DFT results

| Formula | Space group | Theory | Saturation magnetisation μ_0M_s [T] | Electron spin polarisation at εF [%] |
|---|---|---|---|---|
| TiFe3Rh4 | P4/mmm, tetragonal | r2SCAN | 1.40 | -74 |